At the r²SCAN level, Ca2BiGaO6 (P21/c) shows a mean Bader charge (Ca) of 1.60 e, a mean Bader charge (Bi) of 2.57 e, a mean Bader charge (Ga) of 2.02 e and a mean Bader charge (O) of -1.30 e.
At the r2SCAN+rVV10 level, La5BiSe4 (Immm, No. 71) shows an electrons per atom (filled shells, La 5d) of 2.1, an electrons per atom (filled shells, La 4f) of 0.2, a band centre from the Fermi level (filled shells, La 4f) of -2.14 eV, an electrons per atom (filled shells, Bi 6s) of 1.5, a band centre from the Fermi level (filled shells, Bi 6s) of -11.00 eV and an electrons per atom (filled shells, Bi 6p) of 3.6.